1. triclinic C₁₂H₁₅CuN₃O₅ (P1̄, triclinic): r²SCAN+rVV10 energy above hull 187 meV/atom, cohesive energy 4.80 eV/atom, density 1.57 g/cm³
2. orthorhombic ClO₂GeF₅ (C222₁, orthorhombic): r²SCAN+rVV10 energy above hull 0.0 meV/atom, cohesive energy 3.33 eV/atom, density 3.30 g/cm³
3. orthorhombic dithallium trisulfide (Cmc2₁, orthorhombic): r²SCAN+rVV10 energy above hull 14 meV/atom, cohesive energy 3.04 eV/atom, density 6.44 g/cm³, formation energy with spin-orbit coupling -0.196 eV/atom
4. hexagonal CdLiF₃ (P6₃22, hexagonal): r2SCAN meta-GGA energy above hull 42 meV/atom, cohesive energy 3.78 eV/atom, density 4.90 g/cm³